DFT results

1. TaTiIr2 in P4/mmm, no. 123: PBEsol volume of the conventional unit cell (4 atoms) 60.37 Å³
2. beta-Co2As2O7 in C2/m: r²SCAN+U unit cell volume (22 atoms) 262.9 Å³
3. Li5NCl2 in R-3m, no. 166: PBEsol conventional cell volume (hexagonal axes, 24 atoms) 319.4 Å³
4. Ag2NiF6 in P42/mnm: r²SCAN+U unit cell volume (Z = 2) 239.4 Å³
5. Na2LiAu3C6 in R32, no. 155: BLYP unit cell volume (hexagonal axes, 36 atoms) 770.8 Å³
6. Nb10Pb7 in P-31m: PBEsol unit cell volume (17 atoms) 350.5 Å³
7. Sc3NiIn2 in P4/mmm, no. 123: PBEsol unit cell volume 117.2 Å³, number of formula units Z 1, volume per atom 19.54 Å³
8. La2YLuO6 in Pm, no. 6: PET-OMat-S (machine-learned potential) unit cell volume 148.8 Å³, number of formula units Z 1
9. HfZr3N4 in P-6m2, no. 187: PBEsol unit cell volume 93.54 Å³, number of formula units Z 1
10. In5GaP6 in P-4m2: PBEsol unit cell volume (Z = 1) 293.5 Å³
11. La3MoO6 in R-3, no. 148: HSE06 (remark: not the ground state) volume of the unit cell (hexagonal axes, 60 atoms) 975.5 Å³
12. K2HfWO6 in Fm-3m, no. 225: HSE06 unit cell volume (40 atoms) 515.8 Å³
13. Zr3O in R32, no. 155: r²SCAN+rVV10 conventional cell volume (hexagonal axes) 855.8 Å³, number of atoms in the cell 48
14. TiRh6B3 in P6_3mc, no. 186: PBEsol unit-cell volume (20 atoms) 231.4 Å³
15. B2 LuZn: LDA+U unit cell volume 38.87 Å³, number of atoms in the cell 2
16. Ta4ReWMnCr in Pmm2, no. 25: PBEsol volume of the unit cell (Z = 3) 365.8 Å³
17. BaTiS3 in P3m1, no. 156: MACE-MPA-0 (machine-learned potential) conventional cell volume (Z = 1) 122.1 Å³, volume per atom 24.42 Å³
18. Sc3Rh2Si3 in Cmcm, no. 63: r2SCAN cell volume V (32 atoms) 533.4 Å³, volume per atom 16.67 Å³
19. Ba2Sr2Au2O in I4/mmm: r2SCAN unit-cell volume (Z = 2) 445.7 Å³
20. Na2ScSbTe4 in P2/m, no. 10: r2SCAN unit-cell volume 243.7 Å³, number of formula units Z 1
21. PbGe2Si5 in Pmm2, no. 25: r²SCAN+SOC unit cell volume 182.1 Å³, number of formula units Z 1
22. Hg2Be3S2Te3 in Imm2, no. 44: PBEsol unit cell volume (Z = 2) 458.9 Å³
23. CaIrO3-type MgGeO3: revPBE0 cell volume V 184.1 Å³, number of formula units Z 4, volume per atom 9.204 Å³
24. Fe3Pt4Cu in P4/mmm, no. 123: r2SCAN unit cell volume (Z = 1) 110.3 Å³